DFT results

SCAN gives PdCrO2 (R-3m) a formation energy from the elements of -1.76 eV per atom.
r2SCAN+rVV10 gives C₆H₂Cl₃I (P2₁/c, No. 14) a formation energy from the elements of -0.01 eV per atom.
r2SCAN+rVV10 gives Ba₂Pd₅Bi₃ (Ibam, No. 72) a formation energy from the elements of -0.59 eV per atom.
DFT (r2SCAN) gives Ir₂NiGa (P4/mmm, No. 123) a formation energy from the elements of -0.23 eV per atom.
DFT (r2SCAN) gives Zn₂CdTeO₆ (R3, No. 146) a formation energy from the elements of -1.39 eV per atom.
r2SCAN+rVV10 gives C₂₆H₃₀Cl₂F₂N₄O₂Pd (P1̄, No. 2) a formation energy from the elements of -0.25 eV per atom.
DFT (r2SCAN) gives Ba₄InGe₃ (Pmm2, No. 25) a formation energy from the elements of -0.67 eV per atom.
vdW-DF2 gives defect chalcopyrite mercury gallium sulfide a formation energy from the elements of -0.53 eV per atom.
DFT (r2SCAN) predicts that FeRuIr (Imm2) has a formation energy from the elements of 0.01 eV per atom.
DFT (r2SCAN) predicts that Zn7Ga24O4N26 (Imm2) has a formation energy from the elements of -0.65 eV per atom.
DFT (r2SCAN) gives Sc₂RuZn₃ (R3̄m, No. 166) a formation energy from the elements of -0.46 eV per atom.
DFT (r2SCAN) gives CaPd8Ga4 (I4/mmm) a formation energy from the elements of -0.64 eV per atom.
DFT (r2SCAN) predicts that Tl₂Ni₃PtSe₆ (P3̄m1, No. 164) has a formation energy from the elements of -0.43 eV per atom.
DFT-LDA predicts that LiRuF₆ (R3̄, No. 148) (remark: doubtful: it relaxed to a cell whose proportions differ from the given one's by over 8%) has a formation energy from the elements of -2.31 eV per atom.
DFT (r2SCAN) predicts that Zr2HgZn2 (P4/mbm) has a formation energy from the elements of -0.33 eV per atom.
r2SCAN+U predicts that pyroxene-type iron metagermanate has a formation energy from the elements of -1.77 eV per atom.